Simulation summary

Crystal  Space group  Method  Result
ReTiS$_3$Se  P3m1, #156  HSE06+D3(BJ)  cell volume (Z = 1) 105.8 Å³; volume per atom 17.63 Å³
strontium hafnium oxide (SrHfO$_3$)  C2/m, #12  DFT (r2SCAN)  cell volume (20 atoms) 301.9 Å³